Simulation summary

CaLaPd2Ge4 [Amm2] by r²SCAN (remark: metallic, and in good metals electrons carry most of the heat) → B/G 2.83, longitudinal elastic wave velocity (v_l) 4.33 km s⁻¹, shear-wave speed c_s 2.12 km s⁻¹, average speed of sound 2.38 km s⁻¹, characteristic Debye temperature Θ 258 K, glass limit of κ_lat 0.63 W/(m K)
NiAs-type scandium monotelluride, -1.5% biaxial strain in the (10-10) plane by r²SCAN → cell length c 6.827 angstrom, calculated density 5.645 g/cm3, mean NN distance 2.934 angstrom, minimum first-shell distance around Te 2.934 angstrom, longest center-to-vertex distance in the Te coordination polyhedron 2.950 angstrom, strain along the (10-10) plane normal 1.603 % [experiment: unstrained ScTe (NiAs type, P63/mmc): a = 4.12, c = 6.748 Å (298 K); unstrained ScTe (hexagonal, P63/mmc): density = 5.65 g/cm³ (298 K)]
BaGd2PtO5 [P4/mbm] by r²SCAN → 1D u_rms(Ba) at 0 K 0.038 angstrom, 1D u_rms(Gd) at 0 K 0.031 angstrom, 1D u_rms(Pt) at 0 K 0.027 angstrom, 1D u_rms(O) at 0 K 0.061 angstrom
Hf3ZrO [C2/m] by linear response in r2SCAN → λ_e-ph 0.34
ScYN2 [P-3m1, No. 164], C_N defect (next to 6 Y), 1 in 24 by MACE-MPA-0+D3(BJ) (machine-learned potential) → substitutional energy 4.02 eV
Ti2Se3 [R-3, No. 148], neutral V_Ti defect (site 2 of 3), 30-atom cell, Ti-rich by r²SCAN → E_form 2.58 eV
AlB2-type zirconium diboride, +4.5% shear strain between [11-20] and [1-100] by MACE-MPA-0 (machine-learned potential) → strain energy E_s 15.46 meV/atom, shear stress τ 10.54 GPa
cubic TaC(100) on top of triclinic HfZrO4(001) [baddeleyite (001)] by r2SCAN+rVV10 with HSE06 band edges (remark: this method failed a lab check: a barrier's change between two metals on one substrate) → Φ_Bn 1.61 eV, Φ_Bp 3.76 eV
SnIn4Ag [Fddd, No. 70] by r²SCAN → Ag-site V_zz -1.10 ×10²¹ V/m², η_Q(Ag) 0.44, In-site V_zz 3.02 ×10²¹ V/m², η_Q(In) 0.65, magnitude of e²qQ/h at the In site 56.3 MHz, highest In NQR frequency 9.05 MHz
Sn2NiZr6 [P-62m, No. 189] by r²SCAN → Zr 4d electron count per atom (filled states) 3.1, zirconium 4d band centre (filled states only, Fermi level at zero) -1.48 eV, Ni 3d electron count per atom (filled states) 8.7, nickel 3d band centre (filled states only, Fermi level at zero) -2.59 eV, Sn 5s electron count per atom (filled states) 1.3, tin 5s band centre (filled states only, Fermi level at zero) -7.80 eV
Sn2AuAg [P2_1/m, No. 11] by r²SCAN → theoretical energy gap 0.00 eV
HgBi4S7 [Cm, No. 8] by r2SCAN+rVV10 → volume per atom 25.3 Å^3/atom